First-principles data

According to r²SCAN+rVV10, LiCl·2H$_2$O (P2$_1$/c) has an avg. Bader charge (Li) of 0.91 e, an avg. Bader charge (O) of -1.27 e, an avg. Bader charge (H) of 0.60 e and an avg. Bader charge (Cl) of -0.79 e.
According to r²SCAN+U, MoVSr$_2$O$_6$ (Pmmm) has a calculated min. direct gap of 0.07 eV.
At the r²SCAN+rVV10 level, the ScMgYSe$_4$ (001) surface (Imma) (outermost layer a half-occupied layer of Mg, subsurface 2 Se, from the bulk band edges) shows a surface EA of 3.90 eV.
At the r2SCAN level, AmNaFr$_2$F$_6$ (Fm$\bar{3}$m) shows an E_above_hull of 5 meV atom⁻¹, a ρ of 6.89 g/cc and a spin-orbit-corrected formation energy per atom of -3.351 eV per atom.
At the r2SCAN level, the 121Sb Mössbauer spectrum of Y$_2$CaCSb (P4/mmm) shows an isomer shift (IS) at the Sb site relative to InSb of 1.74 mm/s, a Sb quadrupole coupling constant of -2.02 mm/s, an EFG tensor eigenvalue V$_{zz}$ for Sb of 4.62 ×10²¹ V/m² and an EFG asymmetry parameter η at the Sb site of 0.00.
According to r²SCAN+rVV10, SrInBr2Cl (P21/m) has a barycentre of the filled part of the Cl 3p band referenced to the valence band edge E$_v$ of -2.74 eV.
According to PET-OMAD-S+D3(BJ) (machine-learned potential), AgI3 (R-3m) has a V/N of 35.0 Å^3/atom.
At the r2SCAN level, PtBa$_2$O$_3$ (Immm) shows an avg. Bader charge (Ba) of 1.51 e, an avg. Bader charge (Pt) of 0.70 e and an avg. Bader charge (O) of -1.24 e.